Calculated properties

When C12H9NOS2 (P21/c, #14) is calculated with DFT-LDA, the volume of the conventional unit cell is 974.9 Å³ and the number of formula units Z is 4.
When NiWP (P-62m, #189) is calculated with DFT (PBEsol), the unit cell volume is 108.5 Å³ and the number of atoms in the cell is 9.
We ran r2SCAN meta-GGA on ReTi2B2 (P4/mbm, #127) and found that its cell volume V (10 atoms) is 111.2 Å³.
When PbCs2F4 (I4/mmm, #139) is calculated with r2SCAN meta-GGA, the unit cell volume (14 atoms) is 346.6 Å³.